BaSrSn intermetallic (Imm2) by DFT-PBE → unit cell volume 513.2 Å³, number of formula units Z 4, volume per atom 42.77 Å³
rubidium indium chromium bromide RbIn₂CrBr₆ (P2₁/c) by r²SCAN+U+rVV10 → unit cell volume 640.4 Å³, number of formula units Z 2
Zr₂O(AsO₄)₂ (C2/m) by DFT-r2SCAN → unit cell volume (52 atoms) 743.6 Å³, volume per atom 14.30 Å³
Cd₃ZnS₃Te (P3m1) by N12 → unit cell volume (8 atoms) 204.5 Å³, volume per atom 25.57 Å³
mercury tin nitride HgSnN₂ (P3m1) by DFT-PBEsol → unit cell volume 64.55 Å³, number of formula units Z 1, volume per atom 16.14 Å³
GeO₂ (germanium dioxide) (P6₃/mmc) by DFT-r2SCAN → unit cell volume (12 atoms) 249.2 Å³
cesium copper mercury sulfide CsCuHgS₂ (Cmme) by r²SCAN+rVV10 → unit cell volume 533.0 Å³, number of atoms in the cell 20, volume per atom 26.65 Å³
CoNiAl₂ intermetallic (P4/mmm) by GAM → unit cell volume 47.19 Å³, number of formula units Z 1, volume per atom 11.80 Å³
ruthenium vanadium sulfide RuV₄S₈ (P6₃/mmc) by DFT-r2SCAN → unit cell volume (Z = 2) 413.7 Å³, volume per atom 15.91 Å³
scandium gallium nitride ScGaN₂ (P3m1) by DFT-PBE → unit cell volume 53.31 Å³, number of formula units Z 1
nickel gallium oxide NiGa₁₂O₁₉ (R-3) by DFT-r2SCAN → unit cell volume (hexagonal axes) 1000 Å³, number of atoms in the cell 96
barium copper chromium fluoride Ba₂Cu₂CrF₁₂ (P-1) by r²SCAN+U → unit cell volume (Z = 1) 223.7 Å³
lead mercury telluride PbHgTe₂ (P4/mmm) by DFT-PBEsol → unit cell volume (Z = 2) 230.4 Å³
KRb₂AgCr₂O₈ (P-3m1) by MACE-MPA-0 (machine-learned potential) → unit cell volume (14 atoms) 255.7 Å³
Na₈Tl₇PbNi₈F₄₈ (P312) by DFT-HSE06 → unit cell volume 1033 Å³, number of atoms in the cell 72
zirconium bismuth selenide ZrBiSe (Immm) by optB88-vdW → unit cell volume (12 atoms) 303.0 Å³
potassium gallium carbide KGaC (P6₃/mmc) by r²SCAN+D3(BJ) → unit cell volume 106.2 Å³, number of atoms in the cell 6
strontium zirconium titanium oxide Sr₂ZrTiO₆ (Pmm2) by DFT-PBEsol → unit cell volume 130.9 Å³, number of formula units Z 1, volume per atom 13.09 Å³
SnSi₂Ge₃ (P3m1) by DFT (LDA) → unit cell volume (Z = 1) 137.8 Å³
VFe₅Pd₂ intermetallic (I4/mmm) by PET-OMat-S (machine-learned potential) (remark: doubtful: it relaxed to a cell whose proportions differ from the given one's by over 8%) → unit cell volume 207.5 Å³, number of atoms in the cell 16
aluminum indium oxide AlIn₃O₆ (Imm2) by DFT-HSE06 → unit cell volume 508.2 Å³, number of atoms in the cell 40
zincblende aluminum phosphide (F-43m) by DFT-r2SCAN → unit cell volume 164.7 Å³, number of formula units Z 4
Li2CuTaSe4 (I222) by vdW-DF-cx → unit cell volume (Z = 2) 365.4 Å³
PbHg4S5 (I-4m2) by AM05 → unit cell volume (Z = 2) 541.0 Å³